DFT results

Q: What does r2SCAN meta-GGA give for Cu₄La₃SrO₁₀ in Pm?
A: The elastic constant (C44) is 57.3 GPa, the elastic constant (C55) is 77.9 GPa, the elastic constant (C66) is 80.0 GPa, the elastic constant (C15) is 1.8 GPa, the elastic constant (C25) is -1.3 GPa and the elastic constant (C35) is 5.3 GPa.

Task: estimate the r2SCAN meta-GGA result for OsMg₂Li₃O₆ in C2/m.
Answer: hole mass (at 9° from a) 1.9 m_e, hole mass (at 9° from the normal to the ab plane) 5.2 m_e and hole mass (along b) 6.8 m_e